Calculated properties

Compound, Space group, Case, Theory, Remark, Result
Ga3AuPd4Ca2, P-4m2, -, r2SCAN meta-GGA, -, gallium 4p occupation number per atom 2.3; centre of gravity of the occupied Ga 4p states with respect to the Fermi energy -2.98 eV
Al8SbAs7, F-43m, "v(Sb)[0] center, Sb-rich conditions", r2SCAN meta-GGA, -, unrelaxed formation energy E_f 4.15 eV; change in total magnetization 1 Bohr magnetons
C10H10AgF6N4PS, P2_12_12, -, r²SCAN+rVV10, -, "hole mass along the b-axis 7.8 m_e; m*_h,a 12 m_e; c-axis hole effective mass 45 m_e"
Sn2Mg2CaSr, P-3m1, -, r2SCAN meta-GGA, -, "Drude plasma frequency 2.07 eV; rms band velocity at the Fermi level 6.08 ×10⁵ m/s; resistivity–mean free path product (ρλ) 72.2 ×10⁻¹⁶ Ω m²; ħω_p,min 2.06 eV; plasma frequency along the direction where it is highest 2.07 eV; ρ × λ (best axis) 71.1 ×10⁻¹⁶ Ω m²"
MoW2Te4Se2, P-6m2, -, r²SCAN+rVV10, -, m_h* (ab plane) 0.52 m_e; c-axis hole effective mass 15 m_e
ZnTe, F-43m, "As migration by the vacancy mechanism, zinc-blende, on Te's site, paired with a vacancy of Te, charge +1", r2SCAN meta-GGA, -, migration energy (E_m) for three-dimensional transport 2.22 eV; highest saddle-point energy for solute jumps 2.22 eV
Ni3CoV3Si5, R3m, -, r2SCAN meta-GGA, doubtful: it includes the strain energy of another functional's geometry, ΔE_f -0.29 eV atom⁻¹
PtVTa6, Pm-3, -, r2SCAN meta-GGA, "metallic, and in good metals electrons carry most of the heat", "B/G 2.03; longitudinal wave velocity 4.77 km/s; transverse acoustic velocity 2.60 km/s; mean sound speed 2.90 km/s; Θ_D 335 K; κ_ph,min 0.83 W/mK"
Ga2In2Se3Te, Pm, -, HISS, -, computed electronic band gap 1.36 eV
Sc2O3, R-3c, vanadium dopant on a scandium site, the study of a defect in HSE06 (with r²SCAN's lattice and size correction), -, depth of the defect donor level from the conduction band edge (HSE06 hybrid functional) 3.24 eV; HSE06 defect acceptor level above the VBM 4.26 eV; deepest defect transition level measured from the nearer of the VBM and CBM (HSE06) 2.79 eV
SnAlMn4C2, P-6m2, "(11-20) slab, 7.3 Å thick film", HSE06 hybrid DFT, not the ground state; doubtful, workfunction 4.10 eV
Zn2ScSi2, C2/m, -, r2SCAN meta-GGA, -, worst-axis resistivity scaling figure of merit ρ_0 × λ 34.8 ×10⁻¹⁶ Ω m²
Mn2FeGe5, P-4n2, at 300 K, r2SCAN meta-GGA, -, frequency at which the normalised accumulated lattice thermal conductivity reaches 50% 45 cm^-1; frequency at which the normalised accumulated lattice thermal conductivity reaches 90% 187 cm^-1
GaZn2PtSr, Imm2, -, r2SCAN meta-GGA, -, absorptive part of the interband relative permittivity at 0.5 eV 78; absorptive part of the interband relative permittivity at 0.75 eV 51; absorptive part of the interband relative permittivity at 1 eV 36; absorptive part of the interband relative permittivity at 1.25 eV 24; absorptive part of the interband relative permittivity at 1.5 eV 18; absorptive part of the interband relative permittivity at 2 eV 12
CuPt6Pd, P4/mmm, -, r2SCAN meta-GGA, -, optical reflectivity R at 450 nm 69 %; optical reflectivity R at 550 nm 75 %; optical reflectivity R at 633 nm 77 %; optical reflectivity R at 650 nm 77 %
Al2W2SO7, Imm2, -, HSE06 hybrid DFT, doubtful: it includes the strain energy of another functional's geometry, ΔE_f -2.04 eV atom⁻¹
Zn6Hf6O, Fd-3m, -, r2SCAN meta-GGA, -, shear modulus 67.8 GPa; tensile modulus 174 GPa; transverse contraction ratio 0.28; mass density 11.7 g/cm^3; B 134 GPa; A_U 0.00
Tl5NpS4, C2/m, -, r²SCAN+rVV10, -, magnetic moment on the neptunium atom 3.55 Bohr magnetons
CuFeO2, I41/amd, -, r²SCAN+U, -, "computed smallest direct band-gap energy E_g,dir 0.66 eV"
SmBS3, Pna21, -, HSE06 hybrid DFT, -, electronic contribution to the dielectric constant 5.91; refr. index 2.43; optical anisotropy Δn 0.088; sub-bandgap reflectance 0.174; electronic polarizability 14.7 Å³ per formula unit
PbBiPuO6, P-31c, -, r²SCAN+U, -, ΔE_f -1.78 eV atom⁻¹
PtRh2Cr, I-4m2, -, r2SCAN meta-GGA, -, first-neighbor distance r(Cr–Rh) 2.70 Å; first-neighbor distance r(Rh–Pt) 2.70 Å
GaAl2P3, P3m1, at 8 GPa, PBEsol on HSE06 bands + SOC, -, "electron mobility averaged over all directions at 300 K 567.0 cm2/V·s; basal-plane electron mobility at 300 K 565.8 cm2/V·s; μ_e,∥c (300 K) 569.3 cm2/V·s; directionally averaged hole mobility at 300 K 156.4 cm2/V·s; basal-plane μ_p at 300 K 185.0 cm2/V·s; hole drift mobility μ_p (∥ c, T = 300 K) 99.32 cm2/V·s"
Sn6ScCa, P4/mmm, "Hf(Sc) center, 1 out of 4", r2SCAN meta-GGA, -, substitution energy E_sub 1.31 eV
CdCl2-type NiO2, -, absolute temperature 300 K, r²SCAN+U+rVV10, -, cubic anharmonic force as a percentage of the harmonic force at classical thermal displacements 12; percentage of the inverse lifetime of heat-carrying phonons due to four-phonon collisions 3; coherence contribution to lattice thermal conductivity in percent 0.00
Bi2ZrHf3P2, P3m1, "(11-20) slab, 7.6 Å thick film", HSEsol, -, computed electronic band gap 0.00 eV
IrPd3Ge4, Pm, -, r2SCAN meta-GGA, -, ΔE_f -0.42 eV atom⁻¹
PuRhBi, Pnma, -, r²SCAN+rVV10, -, volume 22.8 Å3/atom
Zn4CoZr5, P4/mmm, -, r2SCAN meta-GGA, -, zz component of the Co electric-field-gradient tensor in its principal axis system -2.00 ×10²¹ V/m²; quadrupole asymmetry parameter for cobalt 0.00; Co quadrupolar coupling constant C_Q (absolute value) 20.3 MHz; highest NQR transition frequency for Co 4.36 MHz
Ag3AsS4, P-43n, holes, HSE06 + SOC, -, Seebeck coefficient S at T = 600 K and doping concentration 1e+18 cm⁻³ 729 μV/K; Seebeck coefficient S at T = 600 K and doping concentration 1e+19 cm⁻³ 531 μV/K; Seebeck coefficient S at T = 600 K and doping concentration 1e+20 cm⁻³ 334 μV/K; Seebeck coefficient S at T = 600 K and doping concentration 1e+21 cm⁻³ 145 μV/K
Cu2O, Pn-3m, (Cl(O)–H(i)) defect complex, HSE06 hybrid DFT, -, total magnetization for charge state q = +2 0 Bohr magnetons; total magnetization for charge state q = +1 1 Bohr magnetons; total magnetization for charge state q = 0 0 Bohr magnetons; total magnetization for charge state q = -1 1 Bohr magnetons; total magnetization for charge state q = -2 0 Bohr magnetons
C5H4N2O4Zn, P2_1/c, -, r²SCAN+rVV10 shifted to the HSE06 gap, -, n(0) 1.70; electronic contribution to the dielectric constant 2.90; optical constant n at 589 nm 1.73; long-wavelength Δn 0.187; birefringence Δn at 589 nm 0.201; Abbe's number 39